Calculated properties

| Formula | Space group | Method | Result |
|---|---|---|---|
| Hf₂GaGe₂Te | Cmcm, no. 63 | r²SCAN+rVV10 | unit cell volume (Z = 4) 461.5 Å³; volume per atom 19.23 Å³ |
| Y₃Si₂ | R3̄m, no. 166 | optB88-vdW | volume of the unit cell (hexagonal axes) 424.2 Å³; number of atoms in the cell 15 |
| SnGe₃Te₄ | Cm, no. 8 | DFT (PBEsol) | volume of the conventional unit cell 435.8 Å³; number of formula units Z 2 |
| YLiS₂ | P2/m, no. 10 | r2SCAN meta-GGA | cell volume (Z = 2) 177.2 Å³ |